Simulation summary

GaB₃P₄ [P4̄3m] by PET-OMAD-S (machine-learned potential) => conventional cell volume (8 atoms) 107.8 Å³
TaTiN [P4/mmm] by GGA-PBEsol => volume of the conventional unit cell (Z = 1) 37.19 Å³
CdZnTi2O6 [R3] by r²SCAN => unit cell volume (hexagonal axes) 325.5 Å³, number of formula units Z 3, volume per atom 10.85 Å³
W₂Pr₂RaO₁₀ [Ccce] by r²SCAN => volume of the unit cell 937.2 Å³, number of formula units Z 4
AlTa7N8 [Fm-3m] by r²SCAN => conventional cell volume 663.7 Å³, number of formula units Z 4
Al₃CoSc₃Si₂ [P6̄2m] by GGA-PBEsol => conventional cell volume 145.2 Å³, number of formula units Z 1
Hg₆SeS₂Te₃ [P31m] by LDA => volume of the unit cell 357.3 Å³, number of atoms in the cell 12
PbSc₂CdO₆ [P6̄m2] by MACE-MPA-0 (machine-learned potential) => volume of the unit cell (10 atoms) 140.8 Å³
wurtzite ZnO [P63mc] by GGA-PBE => unit cell volume (Z = 2) 49.93 Å³
CoCuAgO₂ [Pnma] by PBE+U => unit cell volume 257.4 Å³, number of atoms in the cell 20, volume per atom 12.87 Å³
RuTi₃ [Immm] by HSEsol => cell volume V (Z = 2) 121.6 Å³
AlMnO₃ [R3̄] by r²SCAN (remark: not the ground state) => cell volume V (hexagonal axes) 279.9 Å³, number of atoms in the cell 30